First-principles data

monoclinic Pb3SSeTe (100) [C2/m], 13.0 Å thin film by DFT (r2SCAN) → surface electron affinity 3.63 eV
monoclinic Cs3IrF6 (010) [C2/m], 6.4 Å thin film by DFT (r2SCAN) → surface electron affinity 0.86 eV
tetragonal Ti2Pt2GaSb (112) [I-42d], Ti termination above Ti and 2 Pt, from the bulk band edges by hybrid DFT (HSE06) → surface electron affinity 2.77 eV
YCo3O6 [C2/m], (10-1) surface, ending in 3 O over YCo3, from the bulk band edges by r²SCAN+U → surface electron affinity 3.02 eV
Cu2CoSnSe4 [I-42m], (112) surface, ending in 2.5 Se (out of 3 Se) over Se, from the bulk band edges by DFT (r2SCAN) → surface electron affinity 5.47 eV
SrAg2Te2 [P-3m1], (0001) surface, ending in Ag over Te, from the bulk band edges by hybrid DFT (HSE06) → surface electron affinity 3.39 eV
Nd4Ni3O8 [I4/mmm], (101) surface, ending in NiO over O, from the bulk band edges by r²SCAN+U (remark: 4f levels left out) → surface electron affinity 3.65 eV
cubic ZnCr2Se4 (100) [Fd-3m], a half layer of Zn termination above 2 Se, from the bulk band edges by DFT (r2SCAN) → surface electron affinity 5.25 eV
triclinic BaCoS2 (001) [P-1], BaCoS2 termination above BaCoS2, pattern: 2 of 2 that end so, from the bulk band edges by DFT (r2SCAN) → surface electron affinity 3.74 eV
tetragonal ZnGaAlTe4 (110) [I-4], a half layer of GaTe2 termination above Te, from the bulk band edges by hybrid DFT (HSE06) → surface electron affinity 4.13 eV
orthorhombic ScAgSe2 (010) [P2_12_12_1], 9.8 Å thin film by hybrid DFT (HSE06) → surface electron affinity 3.94 eV
cubic yttrium platinum antimonide (YPtSb) [F-43m], (311) facet, a half layer of Y termination above Sb, from the bulk band edges by hybrid DFT (HSE06) → surface electron affinity 2.32 eV
tetragonal Ba2Sr2Bi2O (001) [I4/mmm], Ba termination above Bi, from the bulk band edges by r²SCAN+rVV10 → surface electron affinity 2.43 eV
trigonal rubidium hexafluorohafnate(IV) (Rb2HfF6) [P-3m1], (10-10) facet, Rb termination above F, from the bulk band edges by DFT (r2SCAN) → surface electron affinity -0.28 eV
anatase titania (110), 5.3 Å thin film by hybrid DFT (HSE06) → surface electron affinity 3.83 eV; vs observed: TiO2 (anatase, I41/amd): surface electron affinity 4.2 eV
monoclinic lanthanum pyrosilicate (La2Si2O7) [C2/m], (110) facet, 2 O termination above La, from the bulk band edges by hybrid DFT (HSE06) → surface electron affinity 0.54 eV
cubic ordered Mg0.75Cd0.25Te (100) [P-43m], Mg (out of MgCd) termination above 2 Te, from the bulk band edges by hybrid DFT (HSE06) → surface electron affinity 4.54 eV
tetragonal AgZn2GaO4 (110) [I-42m], AgGaO2 termination above O, from the bulk band edges by hybrid DFT (HSE06) → surface electron affinity 4.78 eV
AgPdAuF6 [P42nm], (101) surface, ending in AgF over F, from the bulk band edges by DFT (r2SCAN) → surface electron affinity 6.97 eV
cubic germanium(IV) nitride (Ge3N4) [I-43d], (100) facet, a half layer of N termination above Ge, from the bulk band edges by DFT (r2SCAN) → surface electron affinity 3.78 eV
BaSr4O5 [C2/m], (010) surface, ending in BaSr4O5 over BaSr4O5, from the bulk band edges by DFT (r2SCAN) → surface electron affinity 0.29 eV
Ba3Al2Se6 [C2/c], (010) surface, ending in Ba over 2 Se, from the bulk band edges by r²SCAN+rVV10 → surface electron affinity 1.02 eV
BaTlSb [P63mc], (10-10) surface, 12.6 Å film by DFT (r2SCAN) → surface electron affinity 2.81 eV
Li2SeI6 [R-3], sheet, 2 layers by HISS+SOC → surface electron affinity 4.52 eV